DFT results

GaY3O (space group Pm-3m, cubic) | DFT (PBEsol) | Poisson's ratio ν_H in the Hill approximation 0.255 | v_L (polycrystal) 5.325 km/s | transverse acoustic velocity v_T in polycrystalline form 3.052 km/s | elastic Debye temperature θ_D 371.9 K
InNi4Ge3 (space group Im-3m, cubic) | DFT (PBEsol) | Poisson's ratio ν_H in the Hill approximation 0.423 | v_L (polycrystal) 4.464 km/s | transverse acoustic velocity v_T in polycrystalline form 1.635 km/s | elastic Debye temperature θ_D 233.9 K